DFT results

HSE06+D3(BJ) predicts that AuRhF$_{4}$ [Cmmm, orthorhombic] has a lowest zone-center optical phonon frequency (negative if imaginary) of -50.24 1/cm.

r2SCAN meta-GGA gives YRhCu2 [I4/mmm] an Im ε$_{inter}$ at ħω = 3 eV of 15 and an Im ε$_{inter}$ at ħω = 5 eV of 11.

r²SCAN+rVV10 gives the fcc Au (111)/rhombohedral NaYS$_{2}$ (0001) interface (remark: this method failed a lab check: work of separation) a W$_{sep}$ of 0.503 J/m^2.

r²SCAN with HSE06 band edges gives O vacancy in AgPO3 [P21/c] (site 4e at 0.38 0.73 0.06, in the growth that favours it most) (remark: further charges may be stable) a defect formation energy at mid-gap of 1.39 eV.